{"compound": "Sb3TeSe2", "space_group": "P-3m1", "method": "r2SCAN+D4", "unit-cell volume [Å³]": 356.5, "number of atoms in the cell": 12}
{"compound": "CdZn4Te5", "space_group": "P3m1", "method": "HSE", "unit-cell volume [Å³]": 605.6, "number of atoms in the cell": 20}
{"compound": "15R-SiC", "space_group": "R3m", "method": "r²SCAN", "unit-cell volume (hexagonal axes) [Å³]": 310.0, "number of formula units Z": 15, "volume per atom [Å³]": 10.33}
{"compound": "NaBeBi", "space_group": "P4/nmm", "method": "SevenNet-0 (machine-learned potential)", "unit-cell volume (6 atoms) [Å³]": 146.0, "volume per atom [Å³]": 24.33}
{"compound": "NbMo2", "space_group": "P-3m1", "method": "MACE-MPA-0 (machine-learned potential)", "unit-cell volume [Å³]": 49.38, "number of formula units Z": 1, "volume per atom [Å³]": 16.46}
{"compound": "V2AlC MAX phase", "method": "OFR2", "unit-cell volume (8 atoms) [Å³]": 94.08, "volume per atom [Å³]": 11.76}
{"compound": "B19 MoRh", "space_group": "Pmma", "method": "r2SCAN+D3(BJ)-ATM", "unit-cell volume (4 atoms) [Å³]": 57.52}
{"compound": "CoAu2Ag", "space_group": "Pmm2", "method": "MACE-MPA-0 (machine-learned potential)", "unit-cell volume [Å³]": 66.15, "number of atoms in the cell": 4}
{"compound": "La3Fe2Sn7", "space_group": "Cmmm", "method": "SevenNet-l3i5 (machine-learned potential)", "unit-cell volume [Å³]": 614.1, "number of formula units Z": 2, "volume per atom [Å³]": 25.59}
{"compound": "rutile-type MnF2", "method": "r2SCAN+D3", "remark": "D3 may have made this false", "unit-cell volume (Z = 2) [Å³]": 77.34, "volume per atom [Å³]": 12.89}
{"compound": "C10H15N3S8", "space_group": "P1", "method": "HSE06+D3", "unit-cell volume [Å³]": 466.9, "number of atoms in the cell": 36, "volume per atom [Å³]": 12.97}
{"compound": "V2Cr3MoMn6", "space_group": "I4mm", "method": "r²SCAN", "remark": "doubtful: the cells may be in different spin or electronic states, so their differences needn't come from the stated change", "unit-cell volume [Å³]": 276.7, "number of atoms in the cell": 24, "volume per atom [Å³]": 11.53}
{"compound": "Cd5ZnTe6", "space_group": "P31m", "method": "HSE", "unit-cell volume [Å³]": 410.7, "number of atoms in the cell": 12, "volume per atom [Å³]": 34.22}
{"compound": "Ba2Mg6Pb3", "space_group": "P-62m", "method": "r²SCAN", "unit-cell volume (11 atoms) [Å³]": 334.8}
{"compound": "ZrZn3", "space_group": "Pm-3m", "method": "MACE-MPA-0 (machine-learned potential)", "unit-cell volume (Z = 1) [Å³]": 67.90}
{"compound": "ZrBeB", "space_group": "Imma", "method": "r2SCAN+rVV10", "unit-cell volume [Å³]": 140.6, "number of formula units Z": 4}
{"compound": "ScNi3N", "space_group": "Pm-3m", "method": "r²SCAN", "unit-cell volume (5 atoms) [Å³]": 56.55}
{"compound": "WMoN2", "space_group": "P-3m1", "method": "GGA-PBEsol", "unit-cell volume [Å³]": 39.43, "number of atoms in the cell": 4}
{"compound": "AuPbO2", "space_group": "P63/mmc", "method": "GGA-PBE", "unit-cell volume [Å³]": 152.4, "number of formula units Z": 2}
{"compound": "Hg3Zn3SeTe5", "space_group": "P3m1", "method": "Stillinger-Weber (force field)", "unit-cell volume (Z = 1) [Å³]": 358.1, "volume per atom [Å³]": 29.84}
{"compound": "RbLi2Br3", "space_group": "Cmc21", "method": "r2SCAN+rVV10", "unit-cell volume [Å³]": 679.9, "number of atoms in the cell": 24, "volume per atom [Å³]": 28.33}
{"compound": "Cs2KMoBr6", "space_group": "Fm-3m", "method": "MACE-MPA-0+D3(BJ) (machine-learned potential)", "unit-cell volume (Z = 4) [Å³]": 1472, "volume per atom [Å³]": 36.81}
{"compound": "Fe2Co3Ga", "space_group": "P4/mmm", "method": "PET-OMat-S (machine-learned potential)", "unit-cell volume (6 atoms) [Å³]": 70.07}
{"compound": "Fe3Pt13", "space_group": "Amm2", "method": "r²SCAN", "unit-cell volume [Å³]": 477.4, "number of atoms in the cell": 32, "volume per atom [Å³]": 14.92}